formula & space group & system & functional & result \\
\hline
Sn2GeSi & P-6m2 & - & PBEsol+D3(BJ) & E_f 0.07 eV/atom \\
LiInRh4O8 & F-43m & - & r2SCAN meta-GGA & per-axis rms displacement of Li atoms from equilibrium at 298 K 0.115 Å; per-axis rms displacement of In atoms from equilibrium at 298 K 0.070 Å; per-axis rms displacement of Rh atoms from equilibrium at 298 K 0.058 Å; per-axis rms displacement of O atoms from equilibrium at 298 K 0.073 Å \\
Fe3Co & P2/m & - & r2SCAN meta-GGA & absorptive part of the interband relative permittivity at 0.5 eV 35; absorptive part of the interband relative permittivity at 0.75 eV 37; absorptive part of the interband relative permittivity at 1 eV 28; absorptive part of the interband relative permittivity at 1.25 eV 23; absorptive part of the interband relative permittivity at 1.5 eV 21; absorptive part of the interband relative permittivity at 2 eV 18 \\
hafnon (HfSiO4) & - & P replacing Si adjacent to an interstitial H atom & HSE06 hybrid DFT & complex binding energy (P_Si^{1+} + H_i^{1+} ⇌ (P_Si-H_i)^{2+}, isolated defects minus complex) -0.37 eV; complex binding energy (P_Si^{1+} + H_i^{1-} ⇌ (P_Si-H_i)^{0}, isolated defects minus complex) 0.65 eV; complex binding energy (P_Si^{1-} + H_i^{1-} ⇌ (P_Si-H_i)^{2-}, isolated defects minus complex) 0.10 eV \\
WNi9Si2 & P4/mmm & - & r2SCAN meta-GGA & W 5d projected DOS at the Fermi level (states/eV per W atom) 1.73; Ni 3d projected DOS at the Fermi level (states/eV per Ni atom) 0.62; Si 3p projected DOS at the Fermi level (states/eV per Si atom) 0.43 \\
TbCu2Si2 & I4/mmm & - & r2SCAN meta-GGA & ρλ along the worst axis 16.8 ×10⁻¹⁶ Ω m² \\
Zr6RuSi2 & P-62m & - & r2SCAN, with independent particles & extinction coefficient k of the film at 365 nm 2.75; Re(ñ) of the film at 365 nm 2.62 \\
Fe5O8 & #12 & - & r2SCAN+U & F_vib(50 K) 68 meV per atom; F_vib(100 K) 67 meV per atom; F_vib(200 K) 59 meV per atom; F_vib(298 K) 45 meV per atom; F_vib(600 K) -36 meV per atom; F_vib(1000 K) -198 meV per atom \\
In3PaSn2Te6 & #12 & - & r2SCAN+rVV10 & band center ε_5p − E_VBM of occupied Te states -2.81 eV \\
Zr4Co3Al16 & #123 & - & r2SCAN meta-GGA & DOS at the Fermi level 0.34 per eV per atom \\
Y2Pd5Si2 & #123 & - & r2SCAN+rVV10 & computed electronic band gap 0.00 eV \\
Na3ScSb2Te6 & #12 & - & r2SCAN+rVV10 & Sb quadrupolar coupling constant C_Q (absolute value) 2.95 MHz; highest zero-field quadrupole resonance frequency of the Sb nuclei 0.885 MHz \\
Nb2WAl & #225 & - & LDA (VWN) & DOS within ~0.2 eV of E_F 1.114 states/eV per atom; avg. Fermi velocity v_F 2.744 10⁵ m/s \\
2H-WTe2 & P63/mmc & interstitial H & r2SCAN+rVV10 with HSE06 band edges & (1+/0) level relative to the valence band maximum 0.90 eV; (1+/0) level's depth below the conduction band minimum 0.34 eV \\
Ba2FeSbSe5 & #62 & - & r2SCAN+rVV10 & shear modulus 17.3 GPa; modulus of elasticity in tension 43.7 GPa; ν 0.26; mass density 5.30 g/cm³; inverse volume compressibility 30.5 GPa; universal anisotropy index A^U 0.74 \\
Ti2Pd9Sb & P4/mmm & - & r2SCAN meta-GGA & absorptive part of the interband relative permittivity at 3 eV 23; absorptive part of the interband relative permittivity at 5 eV 6.5 \\